Calculated properties

We ran GFN1-xTB (tight binding) on Co4GeSi3 (R3) and found that its volume of the conventional unit cell (hexagonal axes) is 278.1 Å³ and its number of formula units Z is 3. We ran revTPSS on ZrTaMo2 (Fm-3m) and found that its volume of the conventional unit cell is 275.8 Å³ and its number of atoms in the cell is 16. We ran optB88-vdW on CsCaSb (P4/nmm) and found that its volume of the conventional unit cell (Z = 2) is 255.6 Å³. We ran DFT-r2SCAN on tetragonal BaNi2As2 and found that its volume of the conventional unit cell (10 atoms) is 200.6 Å³ and its volume per atom is 20.06 Å³. We ran DFT-r2SCAN on InPb2Bi2 (I4/mmm) and found that its volume of the conventional unit cell (Z = 2) is 306.1 Å³. When SnPI (P3m1) is calculated with r2SCAN+rVV10, the volume of the conventional unit cell is 88.36 Å³ and the number of formula units Z is 1. We ran DFT-r2SCAN on Ca2MgPt4Ga3 (P-4m2) and found that its volume of the conventional unit cell (Z = 1) is 188.2 Å³. We ran DFT-HSE06 on Mg4Pt2PdAu (R-3m) and found that its volume of the conventional unit cell (hexagonal axes, 24 atoms) is 387.0 Å³. When LiAgAl2Se4 (I-4) is calculated with HISS, the volume of the conventional unit cell (16 atoms) is 380.0 Å³. When CdSbI (P21/m) is calculated with r2SCAN+rVV10, the volume of the conventional unit cell is 227.0 Å³, the number of atoms in the cell is 6 and the volume per atom is 37.84 Å³. When Ca5YAg6 (Cmmm) is calculated with DFT-r2SCAN, the volume of the conventional unit cell is 593.8 Å³ and the number of atoms in the cell is 24. When Zn15Sn16CSb32 (P-4) is calculated with HSEsol, the volume of the conventional unit cell (Z = 1) is 1956 Å³. We ran DFT-HSE06 on Mg2VO4 (I41/amd) and found that its volume of the conventional unit cell is 287.6 Å³ and its number of formula units Z is 4. We ran PET-OMat-S (machine-learned potential) on TiTa3O8 (P2/m) and found that its volume of the conventional unit cell (Z = 1) is 140.7 Å³ and its volume per atom is 11.72 Å³. We ran PBE+D3(BJ) on Hf2SSeTe2 (P3m1) and found that its volume of the conventional unit cell is 308.8 Å³ and its number of formula units Z is 2. We ran MS1 on VCu3 (Pm-3m) and found that its volume of the conventional unit cell is 50.05 Å³, its number of formula units Z is 1 and its volume per atom is 12.51 Å³.